According to r2SCAN+DMFT at 600 K, Ba4MnNb3O12 [Im-3m] (double counting: following, bands: r2scan, kelvin: 600) has a resistivity change with the assumed scattering rate scaled by 0.1 of 44 %, a DMFT power factor in the paramagnetic state at 600 K of 0.3 μW/(cm K²) and an electronic contribution to the thermal conductivity of the paramagnetic phase at 600 K (DMFT) of 1.9 W/m-K. At the r2SCAN and r2SCAN+rVV10 level, C10H10LiNO3 [C2] shows a low-frequency dielectric constant of 3.7. At the r2SCAN+rVV10 level, K4BiF [Cmcm] shows an electron effective mass along c of 0.17 m_e, an electron m* (∥ b) of 0.17 m_e and an electron effective mass along a of 0.18 m_e. According to r2SCAN shifted to the HSE06 gap, Ca3Ag2F8 [P2/m] has a direct absorption onset at α = 1 μm⁻¹ of 4.41 eV, a calculated excess of the optical onset over the energy gap of 0.36 eV, a direct absorption onset at α = 10 μm⁻¹ of 7.26 eV, a 589 nm absorption coefficient due to k-conserving transitions of 0.00 per μm and an ideal solar conversion efficiency of a 0.5 micron thick PV cell without phonon-assisted absorption of 0.0 %. At the r²SCAN level, Lu2Mo3O12 [C2/c] (at 300 K) shows an a-axis κ_ph within one 100 nm crystallite of 1.3 W/m-K, a κ_L along b in a single 100 nm grain of 1.5 W/m-K and a lattice thermal conductivity along the c axis within a single 100 nm grain of 1.2 W/m-K. At the G₀W₀@r2SCAN level, Al2Si9C9O4 [P3m1] shows a calculated QP gap at the G0W0 level of 1.97 eV. According to r²SCAN, CaLaMgNbO6 [Cm] (remark: signs depend on the cell's orientation) has a Pockels coefficient r62 of -9.08 pm/V, a Pockels coefficient r42 of -3.86 pm/V, a Pockels coefficient r21 of -3.13 pm/V, a Pockels coefficient r33 of 3.10 pm/V, a Pockels coefficient r23 of -2.86 pm/V and a Pockels coefficient r51 of -2.81 pm/V. At the r²SCAN level, Ti2Ru5AlB2 [P4/mbm] shows a volume per atom of 12.4 Å³/atom. According to r²SCAN, neodymium orthophosphate [P2_1/c] (T = 600 K) has a cutoff frequency for 50% of the phonon heat transport of 64 cm⁻¹ and a cutoff frequency for 90% of the phonon heat transport of 305 cm⁻¹. According to HSE, SrGaF5 [I4/m] has a calculated smallest valence-to-conduction band separation at the same k-point of 8.35 eV and a calculated E_gap with SO coupling of 8.30 eV. At the HSE level, Ge at the Si position (site 1 of 2) in coesite (silicon dioxide) [C2/c] (1/8 substitution) shows a calculated largest gap near E_F of 7.099 eV and a calculated energy gap between occupied and unoccupied states of 7.099 eV. As measured, undoped SiO2 (amorphous, fused silica) has a band gap of 9.0 eV (298 K). According to DD-RSH-CAM, ScSbO4 [I4_1md] has a calculated largest gap near E_F of 4.067 eV and a calculated energy gap between occupied and unoccupied states of 4.067 eV. According to GGA-PBEsol, ThZr2O6 [C2/m] has a Debye temperature from elastic constants of 402.6 K. At the DFT-LDA level, CoCu3 [Cmmm] (remark: doubtful) shows a MAE (positive for easy axis) of 0.064 meV atom⁻¹ and a K_u of 0.963 MJ/m³. At the r2SCAN+rVV10 with dielectric-dependent hybrid r2SCAN band edges level, a film of cubic CuCl (110) on cubic BeSe (110) (remark: this method missed its lab check) shows a barrier height for holes going from CuCl to BeSe of -0.17 eV and a barrier height for electrons going from BeSe to CuCl of -1.03 eV. According to GGA-PBEsol, the (110) surface of La3Cu [P4/mmm] (5.1 Å film) has an E_vac − E_F of 2.94 eV.